Computed values

[LDA] monoclinic ZnMgSiGeO6 [Cm]: unit cell volume = 171.7 Å³, number of atoms in the cell = 20
[HSE06] KTaO3 [Pm-3m]: unit cell volume = 63.42 Å³, number of atoms in the cell = 5, volume per atom = 12.68 Å³
[r2SCAN+rVV10] monoclinic Ag2NaICl8 [P2/m]: unit cell volume (12 atoms) = 323.5 Å³
[PBEsol] cubic MnMgSc4 [F-43m]: unit cell volume = 2004 Å³, number of atoms in the cell = 96
[r2SCAN] tetragonal GaGe2Sb [I-42d]: unit cell volume (Z = 4) = 416.4 Å³
[PBEsol] orthorhombic Cu2Sr3O5 [Cmmm]: unit cell volume = 271.2 Å³, number of formula units Z = 2
[PBE+U] orthorhombic Ni2Cs3O4 [F222]: unit cell volume (72 atoms) = 1413 Å³, volume per atom = 19.62 Å³
[PBEsol] trigonal Zn4SeTe3 [P3m1]: unit cell volume = 212.5 Å³, number of formula units Z = 1
[PET-OMat-S (machine-learned potential)] monoclinic WCs2O2S2 [C2/c]: unit cell volume = 889.0 Å³, number of atoms in the cell = 28, volume per atom = 31.75 Å³
[RPBE+SOC] rock salt scandium(III) nitride [Fm-3m]: unit cell volume (8 atoms) = 93.89 Å³
[MACE-MPA-0 (machine-learned potential)] orthorhombic CdCsI2Br [Pmmm]: unit cell volume = 203.7 Å³, number of formula units Z = 1, volume per atom = 40.73 Å³
[r2SCAN] hcp Ru [P63/mmc]: unit cell volume = 26.98 Å³, number of atoms in the cell = 2, volume per atom = 13.49 Å³
[MACE-MPA-0 (machine-learned potential)] Sn2STe [Cm]: unit cell volume = 230.6 Å³, number of formula units Z = 2
[r2SCAN] Cu5Si3 [P-3m1]: unit cell volume (Z = 10) = 1081 Å³
[r2SCAN+D4] trigonal HfMgTe2Br2 [P-3m1]: unit cell volume (6 atoms) = 178.7 Å³
[r2SCAN+D4] trigonal CdLiBr3 [P3m1]: unit cell volume = 140.2 Å³, number of atoms in the cell = 5
[r2SCAN+rVV10] triclinic Si3As2Se3 [P-1]: unit cell volume (16 atoms) = 407.2 Å³
[LDA] rhombohedral BiSbS3 [R3m]: unit cell volume (hexagonal axes) = 353.7 Å³, number of formula units Z = 3
[PBEsol] VNi2Al3 [P4/mmm]: unit cell volume (Z = 1) = 74.75 Å³
[PBEsol] triclinic SiGe3N4O2 [P1]: unit cell volume = 128.0 Å³, number of atoms in the cell = 10
[r2SCAN+rVV10] CsAg6Cl12 [R-3]: unit cell volume (hexagonal axes, 57 atoms) = 1389 Å³, volume per atom = 24.37 Å³
[rSCAN] WC-type niobium(III) nitride [P-6m2]: unit cell volume (2 atoms) = 21.63 Å³
[r2SCAN+U] CsW2Cl7 [P42/mmc]: unit cell volume (Z = 2) = 531.8 Å³
[SevenNet-l3i5+D3(BJ) (machine-learned potential)] KBrF6 [R-3m]: unit cell volume (hexagonal axes) = 361.8 Å³, number of atoms in the cell = 24, volume per atom = 15.08 Å³
[r2SCAN] NbSi [P213]: unit cell volume (Z = 4) = 128.3 Å³, volume per atom = 16.04 Å³
[PET-OMat-S (machine-learned potential)] tetragonal LiNaRb2Te2 [P-4m2]: unit cell volume = 215.5 Å³, number of formula units Z = 1, volume per atom = 35.91 Å³
[r2SCAN+rVV10] trigonal K9O2Br3F [P-3m1]: unit cell volume (Z = 1) = 428.2 Å³
[WC] orthorhombic Pt2GeSi [Pmc21]: unit cell volume (8 atoms) = 126.7 Å³, volume per atom = 15.83 Å³
[r2SCAN] tetragonal TiY4N5 [I4]: unit cell volume = 273.6 Å³, number of atoms in the cell = 20, volume per atom = 13.68 Å³
[HSE06] NaMgSb [P4/nmm]: unit cell volume (6 atoms) = 163.8 Å³, volume per atom = 27.31 Å³
[MACE-MPA-0 (machine-learned potential)] trigonal GeZnSi2O6 [P3m1]: unit cell volume (Z = 1) = 106.5 Å³, volume per atom = 10.65 Å³
[PBEsol] D022 niobium trialuminide: unit cell volume (Z = 2) = 125.3 Å³